According to DFT-r2SCAN, monoclinic Zn2ZrF8 (#12) has a unit cell volume (Z = 2) of 279.1 Å³. At the r2SCAN+rVV10 level, BaPbLu4O8 (Amm2) shows a volume of the unit cell (Z = 2) of 407.7 Å³. According to r2SCAN+D3(BJ), Cs2KLa3Te6 (C2/m) has a unit cell volume of 1003 Å³ and a number of atoms in the cell of 24. According to PBEsol+D3(BJ), rhombohedral CdHg2ZnS4 (#160) has a volume of the unit cell (hexagonal axes) of 557.5 Å³ and a number of formula units Z of 3. At the DFT-PBEsol level, rhombohedral LaNiO3 (remark: doubtful) shows a unit-cell volume (hexagonal axes, 30 atoms) of 328.4 Å³. At the DFT-HSE06 level, Sr2PtHg (R3m) shows a cell volume V (hexagonal axes, 12 atoms) of 441.6 Å³ and a volume per atom of 36.80 Å³. At the MACE-MPA-0 (machine-learned potential) level, Cd4Zn2SeS3Te2 (Cm) shows a volume of the conventional unit cell (24 atoms) of 677.0 Å³ and a volume per atom of 28.21 Å³. According to DFT-r2SCAN, monoclinic Nb6Mo (#12) has a conventional cell volume (Z = 2) of 246.6 Å³ and a volume per atom of 17.61 Å³. At the DFT-PBEsol level, tetragonal WPtNi (#107) shows a unit-cell volume (Z = 2) of 81.64 Å³. At the DFT-PBEsol level, tetragonal Nb4CrN5 (#87) shows a cell volume V (20 atoms) of 203.2 Å³. At the MS-PBEl level, HfTi2Cu (P4/mmm) shows a unit cell volume (4 atoms) of 67.70 Å³. According to DFT-PBEsol, monoclinic YCuO2 (#12) has a cell volume (Z = 2) of 120.4 Å³. According to DFT-PBEsol, Mn2SeSO8 (Amm2) has a unit-cell volume of 301.1 Å³ and a number of atoms in the cell of 24. According to DFT-r2SCAN, tetragonal Sc2IrPt (#123) has a unit cell volume of 68.56 Å³ and a number of atoms in the cell of 4. According to SCAN, rhombohedral YAl3O6 (#146) has a unit cell volume (hexagonal axes, Z = 3) of 286.1 Å³. According to MACE-MPA-0 (machine-learned potential), HfWO4 (I-4m2) (remark: doubtful: it relaxed to a cell whose proportions differ from the given one's by over 8%) has a unit cell volume (12 atoms) of 169.5 Å³. According to HSEsol, Bi12In20TeSe47 (P1) has a conventional cell volume (80 atoms) of 2291 Å³ and a volume per atom of 28.64 Å³. At the DFT-r2SCAN level, hexagonal Hf10Ga3Sb3 (#189) shows a cell volume (Z = 1) of 327.4 Å³ and a volume per atom of 20.46 Å³. According to PET-MAD-S 1.6 (machine-learned potential), hexagonal LiTaTe2 (#194) has a cell volume of 182.0 Å³ and a number of atoms in the cell of 8. According to DFT (LDA), trigonal InGaSSe (#156) has a unit-cell volume of 191.5 Å³ and a number of formula units Z of 2. At the DFT-r2SCAN level, Sc2Ni3Ge (P63/mmc) shows a unit-cell volume (Z = 2) of 168.4 Å³. At the DFT-HSE06 level, trigonal La2Pd6In (#164) shows a cell volume V of 181.5 Å³ and a number of formula units Z of 1. At the DFT-r2SCAN level, rhombohedral bismuth orthoborate (#167) shows a cell volume (hexagonal axes, 30 atoms) of 391.5 Å³ and a volume per atom of 13.05 Å³. According to optPBE-vdW, tetragonal CuBiIn4 (#123) has a unit cell volume of 169.4 Å³, a number of formula units Z of 1 and a volume per atom of 28.23 Å³.